| Crystal | Symmetry | experiment | Theory | Remark | ΔEf [eV atom⁻¹] |
|---|---|---|---|---|---|
| YSc6Mg | P-6m2 | - | DFT (r2SCAN) | - | 0.1 |
| AgSr4 | Pm-3m, No. 221 | - | MS2 | - | 0.0 |
| ZrTeClI | R3m, No. 160 | - | RPA@r2SCAN | - | -1.0 |
| SnAg2Sb | R-3m, No. 166 | - | DFT (r2SCAN) | doubtful: it relaxed to a cell whose proportions differ from the given one's by over 8% | 0.2 |
| C8H4BrNO3 | Pna2_1, No. 33 | - | r2SCAN+rVV10 | - | -0.3 |
| Ni2YLaO5 | Pm, No. 6 | - | r2SCAN+rVV10 | - | -2.6 |
| RuTa7 | I4/mmm, No. 139 | - | DFT (r2SCAN) | - | -0.1 |
| ZrFeSn | F-43m | - | DFT (r2SCAN) | - | -0.2 |
| 2H-AlN | - | formation enthalpy -318.4 kJ/mol, or -1.65 eV/atom (wurtzite, 300 K) | r2SCAN-L | - | -1.6 |
| Pd7Mn3 | C2/m, No. 12 | - | DFT (r2SCAN) | - | -0.4 |
| V2OF5 | P1 | - | DFT (r2SCAN) | - | -3.2 |
| UPa3K4Te8 | R-3m, No. 166 | - | r2SCAN+rVV10 | - | -1.2 |
| AuPt4Mn3 | Pmmm, No. 47 | - | DFT (r2SCAN) | - | -0.6 |
| GaCd2NaF8 | Cmmm, No. 65 | - | DFT (r2SCAN) | - | -2.7 |
| 3R-NbSe2 | - | - | vdW-DF3-opt2 | - | -0.9 |
| MnHg2F6 | P-1, No. 2 | - | r2SCAN+U+rVV10 | - | -2.0 |
| AgSmAs2 | Pnma, No. 62 | - | DFT (r2SCAN) | - | -0.9 |
| PuKRbO4 | Cmcm, No. 63 | - | r2SCAN+U | - | -2.4 |
| Bi14O36Se5 | C2, No. 5 | - | DFT (r2SCAN) | - | -1.2 |
| LiRbGeF6 | P312, No. 149 | - | PBEsol+D3(BJ) | - | -2.8 |
| Nb3Bi2Se6 | P6_3/mcm, No. 193 | - | r2SCAN+rVV10 | - | -0.8 |
| BaGeN2 | Cmce, No. 64 | - | DFT (r2SCAN) | - | -0.7 |
| ordered Zn0.5Cd0.25Hg0.25Se | I-42m, No. 121 | - | MS-PBEl | - | -0.5 |
| pyrite-type RuO2 | - | RuO2 (tetragonal, P42/mnm): formation enthalpy -305 kJ/mol (298 K) | r2SCAN+rVV10 | - | -1.2 |
| Ti7Ga2O6 | C2/m, No. 12 | - | DFT (r2SCAN) | - | -2.4 |
| AlTe | C2/m, No. 12 | - | r2SCAN+rVV10 | - | -0.4 |
| Ti3Mo2C2N3 | R3m | - | DFT (PBEsol) | - | -1.0 |
| Bi3In4Te7 | R-3m | - | r2SCAN+rVV10 | - | -0.3 |
| ordered Mg0.4Cd0.4Hg0.2Te | R3m, No. 160 | - | DFT (r2SCAN) | - | -0.7 |
| ordered Cs0.5Rb0.5PbCl3 | Pmn2_1, No. 31 | - | rMS-RPBEl | doubtful: it relaxed to a cell whose proportions differ from the given one's by over 8% | -1.4 |
| SnNa2BaS2Se2 | C2, No. 5 | - | DFT (PBEsol) | - | -1.2 |
| AlCuRu2 | P4/mmm, No. 123 | - | mBEEF | - | -0.2 |